Computed values

With r²SCAN, we obtain for tetragonal Ga₄YCa (I-4m2, tetragonal) a real relative permittivity (n² − k²) at 633 nm of 4.0 and an imaginary part of the dielectric function at 633 nm of 14. With LDA, we obtain for tetragonal RhLaAsO (P4/nmm, tetragonal) (remark: doubtful: it includes the strain energy of another functional's geometry) a heat of formation of -2.13 eV/atom.